2H delafossite copper aluminum oxide, hydrogen interstitial (H_{i}); r²SCAN with HSE06 band edges; charge-state transition level (0/-) referenced to the VBM 2.46 eV; charge-state transition level (0/-) under the CBM 1.03 eV
Zn2SeS [#156], missing selenium atom (VSe); r²SCAN with HSE06 band edges; charge-state transition level (2+/0) referenced to the VBM 1.11 eV; charge-state transition level (2+/0) under the CBM 1.54 eV; charge-state transition level (0/2-) referenced to the VBM 2.48 eV; charge-state transition level (0/2-) under the CBM 0.18 eV
beta-silicon nitride, oxygen-aluminum pair (ON–AlSi); r2SCAN (remark: the host may rearrange around Al_Si–O_N(-2)); charge-state transition level (0/2-) referenced to the VBM 4.10 eV
chalcopyrite silver aluminum sulfide [#122], missing aluminum atom (VAl); r²SCAN with HSE06 band edges; charge-state transition level (2+/+) referenced to the VBM 0.37 eV; charge-state transition level (2+/+) under the CBM 2.79 eV; charge-state transition level (+/0) referenced to the VBM 0.82 eV; charge-state transition level (+/0) under the CBM 2.33 eV; charge-state transition level (2-/3-) referenced to the VBM 2.12 eV; charge-state transition level (2-/3-) under the CBM 1.03 eV
Ca4Ta2O9 [#14], lithium atom occupying a calcium lattice site (LiCa), Wyck. 4e, frac. coords [0.38, 0.02, 0.07]; HSE06 (remark: further charges may be stable); charge-state transition level (+/-) referenced to the VBM 1.00 eV; charge-state transition level (+/-) under the CBM 4.58 eV
AgGaTeSe [Cc], Ni on Ga's site; HSE06; charge-state transition level (0/-) referenced to the VBM 0.10 eV; charge-state transition level (0/-) under the CBM 1.20 eV
CaZrGeO5 [#2], fluorine atom occupying an oxygen lattice site (FO), Wyckoff 2i, at 0.28 0.37 0.6 in direct coordinates; r²SCAN with HSE06 band edges; charge-state transition level (+/-) referenced to the VBM 3.88 eV; charge-state transition level (+/-) under the CBM 1.78 eV
Zn4BeS5 [#119], lithium atom occupying a beryllium lattice site (LiBe); r²SCAN with HSE06 band edges (remark: further charges may be stable); charge-state transition level (0/-) referenced to the VBM 0.23 eV; charge-state transition level (0/-) under the CBM 3.52 eV